Simulation summary

With HSE06, we obtain for MgCd2Te3 in Cc a κ_ph(300 K) along a from HSE06 Boltzmann transport calculations of 4.79 W m-1 K-1, a lattice thermal conductivity along the b axis at 300 K from the Boltzmann transport equation with HSE06 of 4.36 W m-1 K-1, a lattice part of the thermal conductivity parallel to c at 300 K (Boltzmann transport theory, HSE06 hybrid DFT) of 4.80 W m-1 K-1, a phonon mean free path at 50% cumulative lattice thermal conductivity at 300 K (BTE, HSE06) of 219.7 nm, an average isotopically pure lattice thermal conductivity at 300 K (BTE, HSE06) of 4.67 W m-1 K-1 and a proportion of heat-carrying phonon scattering due to 4-phonon interactions at 300 K (Peierls-Boltzmann equation, HSE06 hybrid functional) of 20.0 %.
Calculations on ZrPdCuAl in P-3m1 with r2SCAN yield a R at λ = 450 nm of 50 %, a R at λ = 550 nm of 47 %, a R at λ = 633 nm of 49 % and a R at λ = 650 nm of 49 %.
Calculations on Ag4Zn2F9 in C2/c with r2SCAN yield an atomic volume of 14.1 Å3/atom.
With r2SCAN, we obtain for orthorhombic gadolinium scandate a net spin moment of 0.00 μ_B/atom.